Simulation summary

Formula & Symmetry & Case & observed & Method & ΔE$_{f}$ [eV atom⁻¹] \\
\hline
Ba2CrSbO6 & R3m & - & - & DFT-r2SCAN & -2.50 \\
Fe3Ir & P4/mmm & - & - & DFT-r2SCAN & -0.16 \\
SnO2 & I-42d & - & SnO2 (tetragonal, P42/mnm): formation enthalpy -577.63 kJ/mol (298 K) & DFT-PBEsol & -1.33 \\
Ca$_{5}$Mn$_{4}$O$_{10}$ (calcium manganese oxide) & C2, monoclinic & - & - & r2SCAN+U & -2.56 \\
LaAlSi (lanthanum aluminum silicide) & P-6m2, hexagonal & - & - & DFT-PBEsol & -0.69 \\
CuAuBr$_{4}$ (copper gold bromide) & P31m, trigonal & - & - & r2SCAN+D4 & -0.21 \\
K$_{7}$Li$_{4}$Ca$_{4}$Ag$_{4}$ intermetallic & I4/mmm, tetragonal & - & - & DFT-r2SCAN & -0.10 \\
NaLiGd$_{2}$O$_{4}$ (sodium lithium gadolinium oxide) & P2/c, monoclinic & - & - & DFT-r2SCAN & -2.99 \\
Sr2SnSe3 & Pnma & - & - & r2SCAN+rVV10 & -1.72 \\
BaFeSiO4 & Pm & - & - & r2SCAN+U & -2.74 \\
ZrFeSi (zirconium iron silicide) & Pnma, orthorhombic & spin polarization neglected & - & DFT-r2SCAN & -0.63 \\
LiCu5O8 & I-4m2 & - & - & DFT-r2SCAN & -0.75 \\